formula & functional & remark & result & observed \\
\hline
AlGaAs₂ (001) (P4̄m2) [zincblende (100)] on Na₂Se (111) (Fm3̄m) & r²SCAN+rVV10 & - & work of separation 0.50 J m⁻²; closest atomic contact across the interface 2.43 Å; interface dipole (ID) 1.80 eV & - \\
AlAs (111)A (F4̄3m) on InSe (0001) (P6₃/mmc) & r²SCAN+rVV10 & - & work of separation 0.418 J m⁻²; closest atomic contact across the interface 2.83 Å; interface dipole (ID) 0.444 eV & - \\
Ni(111) on SiO2(100) (rutile structure) & r²SCAN+rVV10 & this method failed a lab check: a work of adhesion's change between two substrates & work of separation 0.65 J m⁻²; work of adhesion (capped at twice the metal surface energy) 0.65 J m⁻²; θc 138 ° & Ni on SiO2: work of adhesion 1.02 J/m² (liquid metal, sessile drop) \\
Au (111) (Fm3̄m) on SrSb₂O₆ (101̄1) (P3̄1m), fit 4 & r²SCAN+rVV10 & this method failed a lab check: work of separation & work of separation 0.741 J m⁻² & - \\
V₂O₅ (001) (P2₁/m) on SrBiO₃ (011) (P2₁/c) & r²SCAN+rVV10 & - & work of separation 0.73 J m⁻²; closest atomic contact across the interface 2.55 Å; interface dipole (ID) 3.68 eV & - \\
SrHfO₃ (101) (Pnma) on SrO (100) (Fm3̄m) & r²SCAN+rVV10 & - & work of separation 1.17 J m⁻²; closest atomic contact across the interface 2.20 Å; interface dipole (ID) 2.24 eV & - \\
TiSi₂ (010) (Cmcm) on Ru (0001) (P6₃/mmc), fit 4 & r²SCAN+rVV10 & - & work of separation 4.88 J m⁻²; closest atomic contact across the interface 2.32 Å; work function difference (film minus the substrate) 0.108 eV & - \\
Fm-3m K2Te(110) on I4/mmm BaO2(001) & r²SCAN+rVV10 & - & work of separation 0.30 J m⁻²; closest atomic contact across the interface 2.67 Å; interface dipole (ID) 0.09 eV & - \\